Within DFT-r2SCAN, La$_{3}$Gd$_{5}$O$_{12}$ (space group I2$_{1}$2$_{1}$2$_{1}$) (absolute temperature 300 K) is found to have a force from third-order IFCs as % of that from second-order IFCs at classical thermal displacements of 15, a percent of heat-carrying phonon scattering due to four-phonon processes of 3 and a percentage contribution of tunneling to thermal conductivity of 10.